{"formula": "monoclinic Zr4SnTe5", "sg": "C2/m, no. 12", "xc": "r²SCAN+rVV10", "mean atomic volume [Å3/atom]": 28.8}
{"formula": "monoclinic Ba2Ca3Pt2", "sg": "C2/m, no. 12", "xc": "r2SCAN", "bare intraband plasma frequency ħω_p [eV]": 2.16, "minimum unscreened plasma energy over polarizations [eV]": 2.07, "lowest plasmon excitation energy [eV]": 8.46, "negative of the ratio of the real to the imaginary part of the permittivity at 633 nm": 0.53, "solar absorptivity of the opaque material [%]": 45, "T_lum (film thickness 10 nm) [%]": 47}